{"compound": "CdHfF6", "system": "(001) film, about 8 Å thick", "method": "HSE12s", "E_vac − E_CBM [eV]": 3.92}
{"compound": "SrSn₂As₂", "space_group": "R-3m, rhombohedral", "method": "DFT-r2SCAN", "net spin moment [μ_B/atom]": 0.00}
{"compound": "SnSbBS₄", "space_group": "P2₁, monoclinic", "system": "n-type conduction", "method": "HSE06 + SOC", "Seebeck coefficient S at T = 300 K and doping concentration 1e+18 cm⁻³ [μV/K]": -482, "Seebeck coefficient S at T = 300 K and doping concentration 1e+19 cm⁻³ [μV/K]": -290, "Seebeck coefficient S at T = 300 K and doping concentration 1e+20 cm⁻³ [μV/K]": -133, "Seebeck coefficient S at T = 300 K and doping concentration 1e+21 cm⁻³ [μV/K]": -56}
{"compound": "Pb12O17", "space_group": "P2/m", "method": "DFT-r2SCAN", "formation energy [eV atom⁻¹]": -1.12}
{"compound": "La₂PdCu₃Ge₄", "space_group": "P-4m2, tetragonal", "method": "DFT-r2SCAN", "free-carrier plasma energy without interband screening [eV]": 4.29, "minimum principal-axis bare plasma energy ħω_p,min [eV]": 3.49, "lowest plasmon frequency [eV]": 14.46, "total solar absorptance of an opaque surface [%]": 41, "T_lum (film thickness 10 nm) [%]": 27, "width of the energy range where the principal components of Re ε differ in sign [eV]": 0.00}
{"compound": "Fe₃Rh₃Pt₂", "space_group": "Pmmm, orthorhombic", "method": "DFT-r2SCAN", "net spin moment [μ_B/atom]": 0.40}
{"compound": "Fe₄CoSi", "space_group": "P4/mmm, tetragonal", "method": "DFT-r2SCAN", "largest local spin moment inside an integration sphere [μ_B]": 2.94}
{"compound": "VSi2 on H-terminated diamond(111)", "method": "r2SCAN with HSE06 band edges", "remark": "this method failed its lab check", "n-type barrier height [eV]": 4.78, "p-type barrier height [eV]": 0.52}
{"compound": "SmRuSi", "space_group": "P4/nmm, tetragonal", "method": "DFT-r2SCAN", "real part ε1 of the complex permittivity for 633 nm light": 6.3, "imaginary part of the relative permittivity at 633 nm": 13}
{"compound": "ZrSn₂S₆", "space_group": "P-31m, trigonal", "system": "2D sheet, number of layers: 3", "method": "DFT (LDA)", "cleavage energy Ecl [J/m2]": 0.22}
{"compound": "BaYCuTe₂Se", "space_group": "Cmcm, orthorhombic", "method": "r2SCAN+rVV10", "Ba-site Vzz [×10²¹ V/m²]": -0.48, "barium electric field gradient (EFG) asymmetry parameter": 0.97, "absolute value of the nuclear quadrupole coupling constant of barium [MHz]": 2.72, "highest zero-field quadrupole resonance frequency of the Ba nuclei [MHz]": 1.56, "Y-site Vzz [×10²¹ V/m²]": -1.07, "yttrium electric field gradient (EFG) asymmetry parameter": 0.24}
{"compound": "Ag₄ZnF₇", "space_group": "C2/m, monoclinic", "method": "DFT-HSE06", "maximum magnitude of the atomic-sphere moment μ(Ag) [μ_B]": 0.20}
{"compound": "La₃Ag₄Sn₄", "space_group": "Immm, orthorhombic", "method": "DFT-r2SCAN", "CIE L*": 76, "CIE a*": 1, "color parameter b*": -3, "CIELAB chroma": 3}
{"compound": "Co₅NiAl₆", "space_group": "Cmmm, orthorhombic", "method": "DFT-r2SCAN", "C44 [GPa]": 151, "C55 [GPa]": 150, "C66 [GPa]": 74.0}
{"compound": "orthorhombic perovskite BaPuO₃", "method": "r2SCAN+U", "E_VBM − E_VBM(opposite spin) [eV]": 1.48, "CBM offset between the two spin channels [eV]": 1.14}
{"compound": "Y₁₂Fe₂In₃", "space_group": "I4/mmm, tetragonal", "method": "DFT-r2SCAN", "logarithmic volume derivative of the magnetic moment": 1.20, "bulk modulus [GPa]": 49.8}
{"compound": "NaSr₂LaTi₄O₁₂", "space_group": "P-42m, tetragonal", "method": "r2SCAN + SOC", "magnitude of the valence-band spin splitting [meV]": 0.00, "conduction-electron spin splitting [meV]": 0.00}
{"compound": "MnPd2As", "space_group": "Fm-3m", "method": "DFT-r2SCAN", "CIE L*": 75, "CIE a*": -3, "color parameter b*": 1, "CIELAB chroma": 3}
{"compound": "hexagonal BN", "space_group": "P6₃/mmc, hexagonal", "system": "migration of the As_N–V_N pair, 1+ charge state", "method": "DFT-r2SCAN", "migration energy for two-dimensional diffusion in the (0 0 1) plane [eV]": 5.01, "highest TS energy among impurity hops [eV]": 3.65, "migration barrier ΔEm in all three dimensions (upper limit) [eV]": 5.09}
{"compound": "CsPbBr₂Cl", "space_group": "Cmcm, orthorhombic", "method": "r2SCAN shifted to the HSE06 gap + SOC", "RI at 589 nm (along a)": 2.14, "refractive index at 589 nm for light polarized along b": 2.07, "refractive index along the c axis at 589 nm": 2.06}
{"compound": "Be₅Te₃Se₂ (001) surface", "space_group": "I-4m2, tetragonal", "system": "terminated by half a layer of Be over Se, Be and Te", "method": "DFT-r2SCAN", "surface energy per unit area [J/m2]": 0.75}
{"compound": "La₂Ni₃/3C-SiC (110) stack", "method": "DFT-r2SCAN", "interfacial energy [J/m2]": 1.36}
{"compound": "Ni₂MnPtO₈", "space_group": "P2/m, monoclinic", "method": "r2SCAN+U", "1D u_rms(Ni) at 298 K [Å]": 0.058, "1D u_rms(Mn) at 298 K [Å]": 0.063, "1D u_rms(Pt) at 298 K [Å]": 0.055, "1D u_rms(O) at 298 K [Å]": 0.078}
{"compound": "Fe5O7", "space_group": "C2/m", "system": "(201) surface, ending in half a plane of O over FeO", "method": "DFT-r2SCAN", "perpendicular relaxation of the outermost oxygen atoms away from the slab's central plane [Å]": 0.36}